First-principles data

monoclinic InGaZnO₄ in No. 10, defect pair of Al on the Ga site and a Ga monovacancy, an ordered alloy
functional: PBE0
remark: Al_Ga–v_Ga can rearrange into a lower defect; v_Ga(-2) can rearrange into a lower defect; v_Ga can rearrange into a lower defect
binding energy (positive if they attract) (Al_Ga(0) + v_Ga(-2) → Al_Ga–v_Ga(-2)): 0.10 eV

VF4 in Pnnm
functional: r2SCAN+U+rVV10
distance to the next valence band of its spin: 0.00 eV

KAt in Fm-3m
functional: r2SCAN+rVV10
elastic constant (C11): 32.7 GPa
elastic constant (C12): 2.6 GPa
elastic constant (C44): 3.2 GPa

fluorite UO₂, neutral O monovacancy, 24-atom cell
functional: r2SCAN
net spin moment of the cell: 16.43 μB
largest spin moment on one atom: 2.100 μB

hexagonal AuInS₂ in No. 194, conduction electrons
functional: r2SCAN + spin-orbit coupling
highest power factor over relaxation time (300 K): 6.6 ×10¹⁰ W/(m K² s)
highest power factor over relaxation time (600 K): 21 ×10¹⁰ W/(m K² s)
highest power factor over relaxation time (900 K): 42 ×10¹⁰ W/(m K² s)

LaCuO3 in R-3c
functional: r2SCAN
bulk over shear modulus: 2.60
longitudinal sound speed: 6.07 km/s
transverse sound speed: 3.06 km/s
mean sound speed: 3.43 km/s
Debye temperature: 453 K
minimum lattice thermal conductivity: 1.3 W/(m K)

Rb3K2AuSb2 in R-3m
functional: r2SCAN+rVV10
energy above hull: 0.0 meV/atom
cohesive energy: 2.31 eV/atom
density: 4.27 g/cm³
formation energy with spin-orbit coupling: -0.593 eV/atom

monoclinic Ag₂TcO₂F₄ in No. 12
functional: r2SCAN shifted to the HSE06 gap
calculated onset above band gap: 0.26 eV
onset of direct absorption at 10 per μm: 2.19 eV
direct absorption at 589 nm: 0.00 per μm
efficiency of an ideal solar cell 0.5 μm thick by direct absorption: 17.2 %

orthorhombic Mg₂Hf₃Zn₂ in No. 65
functional: r2SCAN
interband ε2 (0.5 eV): 73
interband ε2 (0.75 eV): 60
interband ε2 (1 eV): 54
interband ε2 (1.25 eV): 49
interband ε2 (1.5 eV): 38
interband ε2 (2 eV): 26

monoclinic Ba₂Pd₆InSn in No. 12
functional: r2SCAN
states at the Fermi level: 0.35 per eV per atom

AgAu2Sn in Cmc21
functional: AM05
remark: doubtful: it includes the strain energy of another functional's geometry
formation energy: 0.01 eV per atom

rhombohedral Rb₄La₃NpSe₈ in No. 166
functional: r2SCAN+rVV10
formation energy: -2.01 eV per atom

tetragonal CsLiTe in No. 129
functional: MACE-MPA-0 (machine-learned potential)
lowest optical phonon at the zone centre (negative if imaginary): 46.99 cm⁻¹

orthorhombic CsNdZnTe₃ in No. 63
functional: r2SCAN+rVV10
distance to the next valence band: 0.05 eV

triclinic C₂₂H₁₄N₂ in No. 2
functional: r2SCAN+rVV10 shifted to the HSE06 gap
calculated onset above band gap: 0.16 eV
onset of direct absorption at 10 per μm: 3.94 eV
direct absorption at 589 nm: 0.00 per μm
efficiency of an ideal solar cell 0.5 μm thick by direct absorption: 1.2 %

Ni3CoF8 in C222
functional: r2SCAN+U
mean Bader charge (Ni): 1.50 e
mean Bader charge (Co): 1.53 e
mean Bader charge (F): -0.75 e